rVV10 predicts that CGa4I6O [R3m] (at 1 GPa) has a calculated E_gap of 0.93 eV.
DFT-HSE06 predicts that monoclinic Ta2O5 [P2/m] has a calculated E_gap of 3.89 eV. As measured, Ta2O5 (phase not stated) has a band gap of 4.0 eV (n-type).
DFT-HSE06 gives tetragonal V2SiO5 [I41/amd] a calculated E_gap of 2.99 eV.
r2SCAN+rVV10 gives monoclinic PbTcO4Cl [C2/m] a calculated E_gap of 2.42 eV.
DD-r2SCANH with spin-orbit coupling gives monoclinic ordered K0.5Na0.5Cu3S2 [Cm] a calculated E_gap of 1.43 eV.
DFT-HSE06 predicts that Gd4BCl5 [C2/m] has a calculated E_gap of 0.00 eV.
DFT-r2SCAN gives orthorhombic Hf4Si2As6H [Cmm2] (spin polarization neglected) a calculated E_gap of 0.00 eV.
GW (G0W0 from HSE06) gives tetragonal SnSi5 [I-4m2] (-1.5% uniaxial deformation along [001]) a calculated E_gap of 0.88 eV.
DFT-HSE06 gives HfZrMo4O16 [C2] a calculated E_gap of 4.34 eV.
optB88-vdW predicts that trigonal Pt2PdSe6 [P-31m] (P-31m-ordered, unlike-pair fraction 33%) has a calculated E_gap of 0.00 eV.
DFT-HSE06 gives ZnCu2O3 [Cmmm] a calculated E_gap of 0.00 eV.
DFT-r2SCAN gives monoclinic La8PtSn2 [C2/m] a calculated E_gap of 0.00 eV.
DFT-HSE06 gives monoclinic Mg2CuAuSb2 [Pm] a calculated E_gap of 0.00 eV.
DFT-HSE06 predicts that calcite CaCO3 has a calculated E_gap of 7.09 eV.
BEEF-vdW predicts that monoclinic ordered BaPtZn0.5Cd0.5 [C2/m] has a calculated E_gap of 0.00 eV.
DFT-r2SCAN predicts that tetragonal NiMn2N2 [I4/mmm] has a calculated E_gap of 0.00 eV.